Simulation summary

Y2FeGaO6 [P31m], ion: O, by: vacancy, directions: 1 / a learned potential (on structures that it relaxed and DFT didn't) / activation energy for oxygen migration by the vacancy mechanism along the most favourable path, from a machine-learned interatomic potential 1.11 eV
Mo4O4(PO4)5 [Cc] / DFT-HSE06 / computed band gap 1.43 eV
Hg(OH)F (mercury hydroxyfluoride) [P2_12_12_1], at T = 300 K / DFT-r2SCAN / κL along a 1.7 W/m-K / κL along b 1.0 W/m-K / κ_lat (c axis) 4.0 W/m-K
SrCaZnSbP [Cmc2_1] / HSE06 + SOC / Seebeck coefficient Sa of the undoped material at 300 K 696 μV/K / Seebeck coefficient Sa of the undoped material at 600 K 370 μV/K / Seebeck coefficient Sa of the undoped material at 900 K 263 μV/K / b-axis Seebeck coefficient αb (undoped, T = 300 K) 442 μV/K / b-axis Seebeck coefficient αb (undoped, T = 600 K) 326 μV/K / b-axis Seebeck coefficient αb (undoped, T = 900 K) 264 μV/K
CsAgMnBr4 [P2_1/m] / r²SCAN+U+rVV10 / VB1–VB2 splitting in the spin channel of the VBM 0.25 eV
YAu2Ga [P6_3/mmc] / DFT-r2SCAN / shear modulus of elasticity 38.4 GPa / elastic modulus (E) 103 GPa / Poisson's ratio ν 0.34 / ρ_calc 11.4 g/cm³ / bulk modulus under hydrostatic loading 109 GPa / elastic anisotropy (universal index) 0.14
Ca2Ni3AlP4 [P-4m2] / DFT-r2SCAN / average Bader charge of Ca 1.39 e / average Bader charge of Ni -0.12 e / average Bader charge of Al 2.11 e / average Bader charge of P -1.13 e
YCo3O6 [C2/m] / DFT-HSE06 / computed band gap 4.16 eV
AgMgRhF6 [P-31c], at T = 300 K / DFT-r2SCAN / κL along a 2.6 W/m-K / κL along b 2.6 W/m-K / κ_lat (c axis) 1.1 W/m-K
CoAl (110) bonded to Ti-terminated Ti2SC (0001) (211 MAX structure) / r²SCAN+rVV10 / W_sep 4.50 J m-2 / work of adhesion (capped at twice the metal surface energy) 4.50 J m-2 / contact angle θ 46.8 degrees / film–substrate separation 2.27 Å
InHf5N4 [C2/m] / DFT-PBEsol / density of states within about 0.2 eV of the Fermi energy 0.576 states/eV per atom
La8CoSn2 [C2/m] / DFT-r2SCAN / principal EFG component Vzz at the Co site 11.2 ×10²¹ V/m² / EFG asymmetry (Co) 0.36 / absolute value of eQV_zz/h at the cobalt nucleus 113 MHz / Co NQR frequency ν_NQR (highest line) 24.0 MHz / principal EFG component Vzz at the Sn site -4.89 ×10²¹ V/m² / EFG asymmetry (Sn) 0.83
GeO2 [P42/mnm], Mo migration by the interstitial mechanism, rutile, charge +2, unpaired electrons: 2 / DFT-HSE06 / migration energy along [0 0 1] 1.95 eV
B2 VRu [Pm-3m], (110) surface, ending in VRu over VRu / DFT-r2SCAN / m_loc of the uppermost V sites 1.54 Bohr magnetons
Sr4PtI4 [C2/m] / r²SCAN+rVV10 / computed band gap 0.00 eV
Ca3GeSe4 [Pmm2], at T = 300 K / r²SCAN+rVV10 / median phonon mean free path for heat conduction 7.4 nm / κ-weighted median phonon speed 2.1 km s⁻¹ / median τ of heat-carrying phonons 3.7 ps
Ge2V2O7 [C2/c] / r²SCAN+U / computed band gap 1.96 eV
LaSb3O9 [Cmcm], Sb antisite on the La site, in the growth limit that most favours this defect / r²SCAN with HSE06 band edges (remark: further charges may be stable) / E_f(q = +1, EF = E_VBM) 0.81 eV / E_f(q = 0, EF = E_VBM) 0.81 eV
Sr3Tl5(001) surface [Cmcm], terminated by half a plane of Tl, with 2 Sr beneath / DFT-r2SCAN / E_vac − EF 2.94 eV
Ca2BiZrO6 [R3] / DFT-r2SCAN / bulk elastic modulus 130 GPa
Li4V2OF7 [Cm] / r²SCAN+U shifted to the HSE06 gap / n∞ 1.86 / ion-clamped dielectric constant 3.48 / Δn(λ → ∞) 0.898 / 589 nm birefringence 1.181 / energy at which direct absorption first reaches 1 per micrometre 1.36 eV
CdGaAlSSe3 [P1] / SevenNet-0 (machine-learned potential) / enthalpy of formation -0.75 eV/atom
rhombohedral Zr3O (0001)/trigonal MgBr2 (0001) junction, lattice match 2 / r²SCAN+rVV10 (remark: this method failed a lab check: work of separation) / W_sep 0.226 J m-2
RhSbS(210) surface [P2_13], terminated by 2 Sb, with 2 Rh beneath / DFT-r2SCAN / surface energy γ 1.35 J m-2